{"compound": "HfGeSi2O8", "space_group": "P3m1", "method": "PBE", "volume of the unit cell (12 atoms) [Å³]": 254.2}
{"compound": "K3Bi7O9Se3", "space_group": "P63", "method": "r2SCAN", "unit cell volume (Z = 2) [Å³]": 1191, "volume per atom [Å³]": 27.07}
{"compound": "cubic AsBrCl4", "space_group": "P-43m, No. 215", "method": "rev-vdW-DF2", "unit-cell volume [Å³]": 205.2, "number of atoms in the cell": 6, "volume per atom [Å³]": 34.20}
{"compound": "orthorhombic InGaSbAs", "space_group": "Pmc21, No. 26", "method": "PET-OMat-S (machine-learned potential)", "cell volume V [Å³]": 238.7, "number of formula units Z": 2}
{"compound": "trigonal YScIn2O6", "space_group": "P-3m1, No. 164", "method": "PBE", "cell volume V (10 atoms) [Å³]": 138.3}
{"compound": "Cu3TaSe3S", "space_group": "R3m", "method": "PBEsol", "unit cell volume (hexagonal axes, Z = 3) [Å³]": 517.8, "volume per atom [Å³]": 21.58}
{"compound": "orthorhombic ZrRuP2", "space_group": "Immm, No. 71", "method": "r2SCAN+rVV10", "unit-cell volume (Z = 8) [Å³]": 499.2, "volume per atom [Å³]": 15.60}
{"compound": "tetragonal Mo2BH", "space_group": "I4/mcm, No. 140", "method": "r2SCAN", "volume of the unit cell (16 atoms) [Å³]": 154.7}
{"compound": "tetragonal Sr2AgAu4Si3", "space_group": "P-4m2, No. 115", "method": "r2SCAN", "cell volume V [Å³]": 206.8, "number of formula units Z": 1}
{"compound": "TaN", "space_group": "P-62m", "method": "PET-MAD-S 1.6 (machine-learned potential)", "unit-cell volume (6 atoms) [Å³]": 68.71, "volume per atom [Å³]": 11.45}
{"compound": "Hg2SeTe", "space_group": "P3m1", "method": "Stillinger-Weber (force field)", "unit cell volume [Å³]": 123.4, "number of formula units Z": 1}
{"compound": "orthorhombic RuIr2VO8", "space_group": "Cmm2, No. 35", "method": "PET-OMat-S (machine-learned potential)", "volume of the conventional unit cell [Å³]": 258.4, "number of atoms in the cell": 24}